First-principles data

Within PBEsol, Hf2NbCN2 (space group No. 156) (on the lattice of Hf2ZrCN2) is found to have a resistivity times mean free path, ρλ (along c) of 13.46 10⁻¹⁶ Ω m².